First-principles data

Q: What does PET-OMAD-S (machine-learned potential) give for In₄AsN₃ (#215)?
A: The K_0 is 101 GPa.

Q: What does r2SCAN give for ReO₂ (#87)?
A: The K_0 is 206 GPa.

Task: estimate the r2SCAN result for Ti₂ReB₃ (#63).
Answer: K_0 278 GPa

Task: estimate the r2SCAN result for orthorhombic LaYO₃.
Answer: K_0 144 GPa

Q: What does r2SCAN give for Rh₃Sb (#221)?
A: The K_0 is 227 GPa.

Task: estimate the PBEsol result for RuOs₃Al₄ (#229).
Answer: K_0 247 GPa

Q: What does r2SCAN give for LaCo₂As₂ (#139) (spin-unpolarized)?
A: The K_0 is 116 GPa.

Task: estimate the r2SCAN result for TaNiGe (#62).
Answer: K_0 218 GPa

When CsCdF3 (Pm-3m) is measured, the bulk modulus is 63.31 GPa (cubic perovskite, 298 K, adiabatic, from single-crystal elastic constants, ultrasonic pulse).
Task: estimate the PET-OMAD-S (machine-learned potential) result for cubic perovskite CsCdF3 (Pm-3m).
Answer: K_0 62 GPa

Task: estimate the PBEsol result for MoTi₂N₃ (#139).
Answer: K_0 322 GPa

Q: What does PBE give for ErTi₂Ga₄ (#139)?
A: The K_0 is 97 GPa.

Q: What does LDA give for rock-salt TiB?
A: The K_0 is 196 GPa.